Calculated properties

Crystal; Symmetry; Method; Result
TaBGe2; P3m1; SCAN; "volume of the unit cell 66.95 Å³; number of atoms in the cell 4"
LuSc3Zn2In2; I4mm; r²SCAN+D3(BJ)-ATM; "unit-cell volume 329.6 Å³; number of atoms in the cell 16"